{"formula": "TaCuRb2Se4", "sg": "Fddd, no. 70", "case": "Cu-on-Ta antisite, in the growth that favours it most", "xc": "r²SCAN+rVV10 with HSE06 band edges", "defect formation energy at the valence band maximum (q = +2) [eV]": 2.02, "defect formation energy at the valence band maximum (q = 0) [eV]": 1.85, "defect formation energy at the valence band maximum (q = -1) [eV]": 2.91, "defect formation energy at the valence band maximum (q = -2) [eV]": 5.03, "defect formation energy at the valence band maximum (q = -3) [eV]": 8.02}